Computed values

r2SCAN run on Ba2Mg3Ag2 in C2/m finished: spectral width of the hyperbolic regime = 0.00 eV, average imaginary part of the interband relative permittivity (800–2500 nm) = 40
r2SCAN run on Sr2Pd4Sb3 in Cmce finished: spectral width of the hyperbolic regime = 0.00 eV, average imaginary part of the interband relative permittivity (800–2500 nm) = 35
r2SCAN run on TmMgIn in P-62m finished: spectral width of the hyperbolic regime = 0.00 eV, average imaginary part of the interband relative permittivity (800–2500 nm) = 36
r2SCAN run on La2Cu4Ga3Ge in P-4m2 finished: spectral width of the hyperbolic regime = 0.00 eV, average imaginary part of the interband relative permittivity (800–2500 nm) = 33
r2SCAN run on LaRh2SnGe in P4/nmm finished: spectral width of the hyperbolic regime = 0.00 eV, average imaginary part of the interband relative permittivity (800–2500 nm) = 34
r2SCAN run on La2Pt9In in Cmmm finished: spectral width of the hyperbolic regime = 0.00 eV, average imaginary part of the interband relative permittivity (800–2500 nm) = 47
r2SCAN run on Ca6AgGa2 in P42/mnm finished: spectral width of the hyperbolic regime = 0.00 eV, average imaginary part of the interband relative permittivity (800–2500 nm) = 46
r2SCAN run on Mg2Ni2AuZn5 in P4/mbm finished: spectral width of the hyperbolic regime = 0.00 eV, average imaginary part of the interband relative permittivity (800–2500 nm) = 48